First-principles data

| Compound | Space group | Theory | Result |
|---|---|---|---|
| MnS2Sr | Cmcm | HSE06 | theoretical direct band gap 3.18 eV |
| Np2O7Sr2 | P21/m | r2SCAN+U | theoretical direct band gap 1.63 eV; theoretical band gap including spin-orbit coupling 1.35 eV |
| RbLiNp2Se4 | Cmcm | HSE06 | theoretical direct band gap 1.03 eV |
| LiO7V6 | R-3 | HSE06 | theoretical direct band gap 1.31 eV; ρ_calc 5.25 g cm⁻³; decomposition energy ΔEd (compound minus competing phases) 14 meV atom⁻¹ |
| Bi3CrGeO12V | P21/m | HSE06 | theoretical direct band gap 3.01 eV |
| CuO5Sr4 | Immm | HSE06 | theoretical direct band gap 3.55 eV; ρ_calc 5.26 g cm⁻³ |
| CsF6LiMo | C2 | r2SCAN+U | theoretical direct band gap 2.15 eV |
| AlGeNa | Pnma | HSEsol | theoretical direct band gap 0.64 eV; theoretical band gap including spin-orbit coupling 0.40 eV; ρ_calc 3.43 g cm⁻³; decomposition energy ΔEd (compound minus competing phases) 23 meV atom⁻¹ |